DFT results

With r2SCAN meta-GGA, we obtain for tetragonal Y2Ni2In (P4/mbm) a Ni–Ni nearest-neighbor distance of 2.43 angstrom, a minimum Y–Ni interatomic distance of 2.82 angstrom and a minimum Ni–In interatomic distance of 2.95 angstrom.
With r2SCAN+U, we obtain for monoclinic Li3Ni2TiO6 (C2/m) a minimum Ti–O interatomic distance of 1.96 angstrom, a minimum Ni–O interatomic distance of 1.97 angstrom and a minimum Li–O interatomic distance of 2.09 angstrom.
With r2SCAN meta-GGA, we obtain for NaCl-type SrO a minimum Sr–O interatomic distance of 2.58 angstrom.
With r2SCAN meta-GGA, we obtain for tetragonal Y2NiRh3Ge4 (P-4m2) a minimum Rh–Ge interatomic distance of 2.41 angstrom, a minimum Ni–Ge interatomic distance of 2.44 angstrom and a minimum Y–Rh interatomic distance of 3.15 angstrom.